Compound & Space group & Method & Result \\
\hline
ZnNiHf₂N & P4/nmm, tetragonal & DFT-r2SCAN & shortest Hf–N distance 2.17 Å; closest Zn–Zn contact distance 2.42 Å; shortest Ni–Zn distance 2.53 Å \\
C₁₀H₁₀N₂O₄ & P-1, triclinic & r²SCAN+rVV10 & shortest H–N distance 1.02 Å; shortest C–H distance 1.09 Å; shortest C–N distance 1.16 Å; shortest C–O distance 1.22 Å; closest C–C contact distance 1.37 Å \\
Eu₂O₂S & P-3m1, trigonal & DFT-PBEsol & mean atomic volume 17.0 Å^3/atom \\
In₂Au₈Mg & Immm, orthorhombic & DFT-r2SCAN & closest Au–Au contact distance 2.82 Å; shortest Au–In distance 2.83 Å; shortest Mg–Au distance 2.85 Å \\